r²SCAN+U predicts that LiMnO$_2$ (P2$_1$/c) has a net moment per formula unit of 0.00 μB.

HSE06 gives BaFeO$_3$ (I4/mmm) (remark: the magnetic order is undecided) a total magnetic moment per formula unit of 4.06 μB.

PBE+U predicts that spinel CdCr$_2$O$_4$ has a total magnetic moment of 6.00 μB per formula unit.

r²SCAN+rVV10 gives BiCrSe$_3$ (P2$_1$/m) a magnetic moment of 3.0 μB per formula unit.

r²SCAN gives LuFe$_4$P$_{12}$ (Im$\bar{3}$) a total magnetic moment of 0.00 μB per formula unit.

r²SCAN+rVV10 predicts that Ba$_2$SrWO$_6$ (C2/m) has a total spin moment of 0.00 μB/formula unit.

r²SCAN gives Ti8FeGa2 (Immm) a total spin moment per formula unit of 0.00 μB.

r²SCAN gives AmBr$_2$ (P2$_1$/c) (remark: another spin order may be lower) a magnetic moment per formula unit of 7.00 μB.

r²SCAN predicts that Ho$_3$Au$_5$Sb$_4$ (P$\bar{4}$3m) (remark: 4f moments left out) has a magnetic moment of 0.00 μB per formula unit.

PBE gives ZrBeSi (P6$_3$/mmc) a magnetic moment of 0.00 μB/formula unit.

r²SCAN+rVV10 predicts that Al$_2$SeF$_4$ (P2$_1$) has a magnetic moment per formula unit of 0.00 μB.

r²SCAN+U gives PdCrTiO$_6$ (P4$_2$nm) a total magnetic moment of 2.00 μB/formula unit.

r²SCAN predicts that Nb$_2$Se$_3$S$_3$ (P$\bar{1}$) has a total magnetic moment of 0.00 μB/formula unit.

PBEsol predicts that CuCo$_3$PtNi$_3$ (P$\bar{4}$m2) (remark: another spin order may be lower) has a magnetic moment of 7.24 μB per formula unit.

r²SCAN gives Cu$_3$In$_3$Se$_4$Br$_4$ (P$\bar{4}$) a total magnetic moment per formula unit of 0.00 μB.

r²SCAN predicts that ScCoSb (Pnma) has a magnetic moment of 1.0 μB/formula unit.

r²SCAN+rVV10 gives Ta$_3$Bi (Pm$\bar{3}$n) a net moment of 0.00 μB/formula unit.

PBEsol predicts that VFe$_2$ZnN (P4/mmm) (remark: not the ground state) has a total magnetic moment of 1.10 μB per formula unit.

r²SCAN+rVV10 predicts that NaTbS$_2$ (R$\bar{3}$m) (remark: 4f moments left out) has a magnetic moment of 0.00 μB/formula unit.

r²SCAN predicts that Y$_2$Ta$_2$GeSi (P4mm) has a magnetic moment per formula unit of 1.31 μB.

vdW-DF2 predicts that NiWO4 (P2/c) (remark: other calculations of this phase find no net moment) has a total spin moment per formula unit of 2.00 μB.

r²SCAN predicts that KNaB10C2 (I4/m) has a total magnetic moment per formula unit of 0.00 μB.

r²SCAN gives MnFe$_2$S$_4$ (I$\bar{4}$) a total magnetic moment of 5.00 μB/formula unit.

rev-vdW-DF2 predicts that Zr$_2$VCr (R$\bar{3}$m) (remark: another spin order may be lower) has a magnetic moment per formula unit of 1.35 μB.

r²SCAN+rVV10 gives Zr$_6$Ni$_{23}$ (Fm$\bar{3}$m) (remark: the magnetic order is undecided) a total magnetic moment of 4.00 μB per formula unit.

r²SCAN+U gives Cs2Co2O5 (Cmc21) a net moment of 0.00 μB/formula unit.

r²SCAN gives LaTa$_2$O$_6$ (C2/m) a magnetic moment of 0.00 μB per formula unit.

B3LYP predicts that Y$_8$ZrV$_7$O$_{32}$ (I$\bar{4}$) (remark: the magnetic order is undecided) has a magnetic moment of 1.00 μB per formula unit.

r²SCAN0 gives GaPO$_4$ (C222$_1$) a magnetic moment of 0.00 μB per formula unit.

r²SCAN+rVV10 predicts that Pb5Ti6SnO18 (Pmm2) has a total magnetic moment of 0.00 μB/formula unit.

r²SCAN gives inverse trirutile Cr$_2$WO$_6$ a magnetic moment per formula unit of 0.00 μB.

r²SCAN gives LiSbF$_6$ (R$\bar{3}$) a net moment per formula unit of 0.00 μB.